{"formula": "BiMgO5As", "sg": "P-1, #2", "xc": "r²SCAN", "isochoric specific heat at 298 K [J/(g K)]": 0.383}
{"formula": "In2TeSe2", "sg": "I41md, #109", "xc": "r2SCAN+rVV10", "elastic constant (C11) [GPa]": 39.0, "elastic constant (C12) [GPa]": 9.5, "elastic constant (C13) [GPa]": 9.0, "elastic constant (C33) [GPa]": 30.9, "elastic constant (C44) [GPa]": 12.8, "elastic constant (C66) [GPa]": 6.9}